DFT results

crystal & symmetry & method & volume of the unit cell (6 atoms) [Å³] \\
\hline
Ca2MgS3 & P-3m1 & SCAN & 126.9 \\